DFT results

TiTa4N5 [P-6m2, hexagonal] / SevenNet-l3i5 (machine-learned potential) / K0 315 GPa
PbGaPt2Mg4 [P-6m2, hexagonal] / MACE-MPA-0 (machine-learned potential) / K0 80 GPa
Ag2CoAu9 [C2/m] / MACE-MPA-0 (machine-learned potential) / K0 124 GPa
Ag3Sn [Imm2] / r2SCAN / K0 85 GPa
Co4Pt3Ge4 [P3m1, trigonal] / PET-OMat-S (machine-learned potential) / K0 151 GPa
cubic SnCa2 [Fm-3m, cubic] / r2SCAN / K0 33 GPa
ZnCo2Sc3 [P4/mmm, tetragonal] / r2SCAN / K0 91 GPa
AuAgS2 [C2/m, monoclinic] / PBEsol / K0 46 GPa
monoclinic InPO4·2H2O / r2SCAN / K0 57 GPa
Ca9In4 [I4/m] / r2SCAN / K0 28 GPa
MoK3N3 [Cmcm, orthorhombic] / r2SCAN / K0 53 GPa
Mg7P2O16H8 [P21/c, monoclinic] / r2SCAN / K0 90 GPa